At the r²SCAN level, orthorhombic Mg₂TaN₃ [Cmc2₁, #36] (at 300 K) shows a lattice thermal conductivity along the a axis of 31 W/m-K, a b-axis lattice thermal conductivity of 32 W/m-K and a lattice thermal conductivity κ_l in the c direction of 38 W/m-K.

At the r2SCAN+U level, trigonal Sr₃Mn₂TiO₉ [P3̄m1, #164] (at 600 K) shows a lattice thermal conductivity along the a axis of 4.3 W/m-K, a b-axis lattice thermal conductivity of 4.3 W/m-K and a lattice thermal conductivity κ_l in the c direction of 4.1 W/m-K.

According to r2SCAN+rVV10, orthorhombic PbO (lead(II) oxide) [Pmn2₁, #31] (at 300 K) has a lattice thermal conductivity along the a axis of 6.6 W/m-K, a b-axis lattice thermal conductivity of 1.3 W/m-K and a lattice thermal conductivity κ_l in the c direction of 4.5 W/m-K. As measured, PbO (phase not stated) has a thermal conductivity of 2.77 W/(m K) (ceramic, 311 K, not fully dense, bulk density 7.98 g/cm3, high vacuum apparatus) and a thermal conductivity of 2.77 W/(m K) (ceramic, 311 K, bulk density 7.98 g/cm3, not fully dense).

At the r2SCAN+U level, alpha-SrCr₂O₄ (at 600 K) shows a lattice heat conductivity of 7.3 W/m-K, a κ_lat without phonon-isotope scattering of 7.4 W/m-K, a polycrystalline lattice thermal conductivity (100 nm grain size) of 5.9 W/m-K, a thermal diffusivity due to phonons of 2.4 mm²/s, a heat capacity at constant volume (C_v) of 3.05 MJ/(m³ K) and an anharmonic phonon linewidth as a percentage of phonon frequency (weighted by heat capacity) of 1.6.

According to r2SCAN+U+rVV10, orthorhombic Cr₂O₅ (dichromium pentoxide) [Pmmn, #59] (at 600 K) has a lattice thermal conductivity along the a axis of 3.9 W/m-K.

According to r²SCAN, DyOF [R-3m] (at 600 K) has a lattice heat conductivity of 3.5 W/m-K, a κ_lat without phonon-isotope scattering of 3.5 W/m-K, a polycrystalline lattice thermal conductivity (100 nm grain size) of 2.8 W/m-K, a thermal diffusivity due to phonons of 1.1 mm²/s, a heat capacity at constant volume (C_v) of 3.03 MJ/(m³ K) and an anharmonic phonon linewidth as a percentage of phonon frequency (weighted by heat capacity) of 6.0.

At the r²SCAN level, orthorhombic CaAlO(BO₃) [Ccc2, #37] (at 300 K) shows a lattice thermal conductivity along the a axis of 3.7 W/m-K, a b-axis lattice thermal conductivity of 2.9 W/m-K and a lattice thermal conductivity κ_l in the c direction of 4.7 W/m-K.

According to r2SCAN+U, rhombohedral NiTe₆O₁₃ [R3̄, #148] (at 600 K) has a lattice heat conductivity of 1.2 W/m-K, a κ_lat without phonon-isotope scattering of 1.2 W/m-K, a polycrystalline lattice thermal conductivity (100 nm grain size) of 1.1 W/m-K, a thermal diffusivity due to phonons of 0.44 mm²/s, a heat capacity at constant volume (C_v) of 2.72 MJ/(m³ K) and an anharmonic phonon linewidth as a percentage of phonon frequency (weighted by heat capacity) of 7.3.

At the r²SCAN level, monoclinic Nb6C5 [C2/m] (at 600 K) (remark: metallic, and in good metals electrons carry most of the heat; by r2SCAN, their part is 21 W/(m K) at 300 K; the lattice part leaves out scattering by electrons, so may be too high) shows a lattice thermal conductivity along the a axis of 23 W/m-K, a b-axis lattice thermal conductivity of 20 W/m-K and a lattice thermal conductivity κ_l in the c direction of 24 W/m-K.

At the r²SCAN level, monoclinic FeAsP [P2₁/c, #14] (at 600 K) shows a lattice heat conductivity of 15 W/m-K, a κ_lat without phonon-isotope scattering of 15 W/m-K, a polycrystalline lattice thermal conductivity (100 nm grain size) of 10 W/m-K, a thermal diffusivity due to phonons of 5.1 mm²/s, a heat capacity at constant volume (C_v) of 2.89 MJ/(m³ K) and an anharmonic phonon linewidth as a percentage of phonon frequency (weighted by heat capacity) of 0.60.

At the r2SCAN+rVV10 level, Ba4Te3Se [Pmmm] (at 600 K) shows a lattice heat conductivity of 2.0 W/m-K, a κ_lat without phonon-isotope scattering of 2.0 W/m-K, a polycrystalline lattice thermal conductivity (100 nm grain size) of 1.6 W/m-K, a thermal diffusivity due to phonons of 2.0 mm²/s, a heat capacity at constant volume (C_v) of 1.00 MJ/(m³ K) and an anharmonic phonon linewidth as a percentage of phonon frequency (weighted by heat capacity) of 3.5.

According to r2SCAN+rVV10, monoclinic Ca₅SnTe₆ [C2/m, #12] (at 300 K) has a lattice heat conductivity of 4.2 W/m-K, a κ_lat without phonon-isotope scattering of 4.3 W/m-K, a polycrystalline lattice thermal conductivity (100 nm grain size) of 2.5 W/m-K, a thermal diffusivity due to phonons of 3.4 mm²/s, a heat capacity at constant volume (C_v) of 1.25 MJ/(m³ K) and an anharmonic phonon linewidth as a percentage of phonon frequency (weighted by heat capacity) of 1.7.

At the r²SCAN level, triclinic CaGe₂O₅ (at 300 K) shows a lattice heat conductivity of 7.5 W/m-K, a κ_lat without phonon-isotope scattering of 7.6 W/m-K, a polycrystalline lattice thermal conductivity (100 nm grain size) of 5.3 W/m-K, a thermal diffusivity due to phonons of 2.8 mm²/s, a heat capacity at constant volume (C_v) of 2.65 MJ/(m³ K) and an anharmonic phonon linewidth as a percentage of phonon frequency (weighted by heat capacity) of 1.7.

At the r²SCAN level, Sc5Ge4 [Pnma] (at 600 K) (remark: metallic, and in good metals electrons carry most of the heat; by PBEsol, their part is 4.6 W/(m K) at 300 K; the lattice part leaves out scattering by electrons, so may be too high) shows a lattice thermal conductivity along the a axis of 1.4 W/m-K, a b-axis lattice thermal conductivity of 1.5 W/m-K and a lattice thermal conductivity κ_l in the c direction of 1.4 W/m-K.

According to r²SCAN, orthorhombic BaMg₂O₃ [Immm, #71] (at 300 K) has a lattice thermal conductivity along the a axis of 9.6 W/m-K, a b-axis lattice thermal conductivity of 11 W/m-K and a lattice thermal conductivity κ_l in the c direction of 7.9 W/m-K.

According to r²SCAN, ErAl3(BO3)4 [R32] (at 600 K) has a lattice heat conductivity of 5.2 W/m-K, a κ_lat without phonon-isotope scattering of 5.2 W/m-K, a polycrystalline lattice thermal conductivity (100 nm grain size) of 4.6 W/m-K, a thermal diffusivity due to phonons of 1.3 mm²/s, a heat capacity at constant volume (C_v) of 3.84 MJ/(m³ K) and an anharmonic phonon linewidth as a percentage of phonon frequency (weighted by heat capacity) of 2.4.